Computed values

Task: estimate the r2SCAN+rVV10 result for B2 Ba1 Se4 (Cccm).
Answer: conventional cell volume (Z = 4) 681.0 Å³

Q: What does r2SCAN meta-GGA give for Al4 Ru1 Si2 Tb2 (I4/mmm)?
A: The conventional cell volume (Z = 2) is 338.2 Å³.

Q: What does DFT (PBEsol) give for LiScPdPt (F-43m)?
A: The conventional cell volume (16 atoms) is 243.7 Å³.

Task: estimate the DFT (PBE) result for Ba1 Bi1 Hf1 Na1 O6 (F4̄3m).
Answer: conventional cell volume 587.7 Å³ and number of atoms in the cell 40

Task: estimate the r2SCAN meta-GGA result for Ba3 Fe1 O7 Sb1 (Cmcm).
Answer: conventional cell volume 710.9 Å³ and number of formula units Z 4

Q: What does r2SCAN meta-GGA give for Be1 K4 O3 (P1̄)?
A: The conventional cell volume is 282.6 Å³, the number of formula units Z is 2 and the volume per atom is 17.66 Å³.

Q: What does r2SCAN+U give for Cu16 Nb1 O32 Y7 (C2)?
A: The conventional cell volume (112 atoms) is 1203 Å³ and the volume per atom is 10.74 Å³.

Task: estimate the DFT (PBEsol) result for In4 Pd3 Pt5 (P1̄).
Answer: conventional cell volume (Z = 1) 195.6 Å³

Task: estimate the r2SCAN+rVV10 result for rock-salt SnSe (Fm-3m).
Answer: conventional cell volume (8 atoms) 213.7 Å³

Task: estimate the DFT-LDA result for In5 Sb1 Te9 (P31m).
Answer: conventional cell volume 452.4 Å³ and number of atoms in the cell 15

Q: What does r2SCAN+U give for Ba4MnRuO8 (Cmmm)?
A: The conventional cell volume (28 atoms) is 432.6 Å³ and the volume per atom is 15.45 Å³.

Task: estimate the MACE-MPA-0+D3(BJ) (machine-learned potential) result for Cd2 S1 Se1 (P3m1).
Answer: conventional cell volume 433.3 Å³, number of formula units Z 4 and volume per atom 27.08 Å³

Task: estimate the PET-OMat-S+D3(BJ) (machine-learned potential) result for In3AlSb4 (P-43m).
Answer: conventional cell volume (8 atoms) 267.6 Å³

Q: What does PET-MAD-S 1.6+D3(BJ) (machine-learned potential) give for Cs2 K1 Rb1 S1 Se1 (I2₁2₁2₁)?
A: The conventional cell volume is 1018 Å³ and the number of formula units Z is 4.

Q: What does rSCAN give for Ge1 Si1 (P6₃/mmc)?
A: The conventional cell volume is 71.29 Å³ and the number of formula units Z is 2.

Task: estimate the AM05 result for rock-salt TaC (Fm3̄m).
Answer: conventional cell volume (8 atoms) 87.12 Å³

Q: What does DFT (PBEsol) give for KRbCl2F2 (Cmcm)?
A: The conventional cell volume (24 atoms) is 553.4 Å³.

Task: estimate the r2SCAN+rVV10 result for Ca1 Te4 Y2 (P2/m).
Answer: conventional cell volume (Z = 1) 239.3 Å³

Task: estimate the optB86b-vdW result for TaS2 (P63mc).
Answer: conventional cell volume 116.8 Å³, number of atoms in the cell 6 and volume per atom 19.47 Å³

Q: What does DFT (PBEsol) give for ordered W₀.₅Mo₀.₅Se₃ (Amm2)?
A: The conventional cell volume is 472.4 Å³ and the number of atoms in the cell is 16.

Q: What does HSE06 hybrid DFT give for Pd1 Ru1 (P3̄m1)?
A: The conventional cell volume is 112.3 Å³ and the number of atoms in the cell is 8.

Task: estimate the PET-OMat-S+D3(BJ) (machine-learned potential) result for S (Cmcm).
Answer: conventional cell volume 180.6 Å³ and number of atoms in the cell 8

Task: estimate the PET-OMat-S (machine-learned potential) result for CrTa4NbGe6 (P2/m).
Answer: conventional cell volume (Z = 1) 214.4 Å³

Q: What does DFT (PBEsol) give for Hf5ZrO2 (C2)?
A: The conventional cell volume (16 atoms) is 268.4 Å³.